First-principles data

La4Ti2W7O27 in P321, wavelength: 633, thickness: 10 by DFT-r2SCAN => mean ε2 of the transitions between bands from 800 to 2500 nm 8.2
Cu2AlO2 in P-3m1 by DFT-r2SCAN => mean ε2 of the transitions between bands from 800 to 2500 nm 18.2, mean absorption of a small sphere in water from 700 to 1350 nm 10.4 μm² per μm³, mean absorption of a small sphere in water from 400 to 700 nm 30.0 μm² per μm³
intermetallic Ti4Mn3Pt in Pmmm by DFT-r2SCAN => mean ε2 of the transitions between bands from 800 to 2500 nm 37.2, mean absorption of a small sphere in water from 700 to 1350 nm 4.0 μm² per μm³, mean absorption of a small sphere in water from 400 to 700 nm 9.9 μm² per μm³